rubidium scandium hydride RbScH4 (space group P4/mmm, #123) | r²SCAN | volume of the conventional unit cell (Z = 1) 100.0 Å³
protactinium oxide Pa3O (space group Immm, #71) | r²SCAN | volume of the conventional unit cell 166.4 Å³ | number of atoms in the cell 8